Computed values

VTaS5 (I4mm, No. 107) by PET-MAD-S 1.6 (machine-learned potential) => cell volume 442.2 Å³, number of formula units Z 2
SnNa4O3 (Cc, No. 9) by r²SCAN => unit cell volume (32 atoms) 528.6 Å³
In5Lu4Ba (P4/mmm, No. 123) by PBE => conventional cell volume 275.9 Å³, number of formula units Z 1
Cr2AgK3O8 (P-3m1, No. 164) by r2SCAN+rVV10 => conventional cell volume (Z = 1) 214.3 Å³
La2O3 (Pnma, No. 62) by PBEsol => unit cell volume (Z = 4) 308.4 Å³
Ti2PtSiGe (Pmc21) by GAM => volume of the conventional unit cell (10 atoms) 147.9 Å³
LN-type SnZnO3 by r²SCAN => volume of the unit cell (hexagonal axes) 337.2 Å³, number of formula units Z 6
Ag16MgBe7Ge8S32 (I-4) by r2SCANh => unit-cell volume 2564 Å³, number of formula units Z 2, volume per atom 20.03 Å³
HgTi2I4 (C2/m, No. 12) by r²SCAN => volume of the unit cell (Z = 2) 498.2 Å³
Sb2Te3 (C2/m) by r2SCAN+D4 => conventional cell volume 672.4 Å³, number of atoms in the cell 20, volume per atom 33.62 Å³
Zr2WS2Se4 (P3m1, No. 156) by GFN1-xTB (tight binding) (remark: doubtful: it relaxed to a cell whose proportions differ from the given one's by over 8%) => unit cell volume 197.1 Å³, number of formula units Z 1
Nb2RuCo3 (R-3m) by r²SCAN => volume of the unit cell (hexagonal axes) 236.9 Å³, number of formula units Z 3
Co3FeY2 (R-3m, No. 166) by MS2 => unit cell volume (hexagonal axes, 18 atoms) 276.2 Å³, volume per atom 15.34 Å³
RhMo (P21/m, No. 11) by r²SCAN => unit cell volume (Z = 2) 57.93 Å³
PdNiSi2 (Pmc21) by PBE => unit cell volume 109.0 Å³, number of atoms in the cell 8
AlSbSiS (P3m1, No. 156) by LDA => cell volume 97.67 Å³, number of formula units Z 1
alpha-cristobalite SiO2 by PBE => volume of the conventional unit cell (12 atoms) 184.4 Å³
NaZrSe2 (R-3m) by HSE06 => unit cell volume (hexagonal axes) 268.7 Å³, number of formula units Z 3, volume per atom 22.39 Å³
MoNb5 (Cmmm, No. 65) by r2SCAN-L => unit cell volume (12 atoms) 212.2 Å³
Cs4B6Sb11 (R3, No. 146) by HSE06 => cell volume (hexagonal axes, 126 atoms) 4511 Å³
perovskite NiSmO3 (Pnma, No. 62) by r²SCAN => unit cell volume 216.6 Å³, number of formula units Z 4
WAs2 (C2/m, No. 12) by PBEsol => unit cell volume (Z = 4) 200.8 Å³, volume per atom 16.73 Å³
Sr2Cu (Pnma) by r²SCAN => unit-cell volume 463.9 Å³, number of atoms in the cell 12
Co2BaGe2O8 (P1, No. 1) by PBE+U => unit cell volume (Z = 1) 216.6 Å³